r²SCAN run on ScZrRu (Cmcm) finished: Sc-site Vzz = -1.68 ×10²¹ V/m², EFG asymmetry parameter η at the Sc site = 0.03, magnitude of the Sc quadrupole coupling constant = 8.94 MHz, highest zero-field quadrupole resonance frequency of the Sc nuclei = 1.92 MHz, Zr-site Vzz = 7.40 ×10²¹ V/m², EFG asymmetry parameter η at the Zr site = 0.05
r²SCAN run on Ac3N5Pa2S2 (I4/mmm, #139) finished: Pa-site Vzz = 37.2 ×10²¹ V/m², EFG asymmetry parameter η at the Pa site = 0.00, S-site Vzz = -1.48 ×10²¹ V/m², EFG asymmetry parameter η at the S site = 0.00, magnitude of the S quadrupole coupling constant = 2.48 MHz, highest zero-field quadrupole resonance frequency of the S nuclei = 1.24 MHz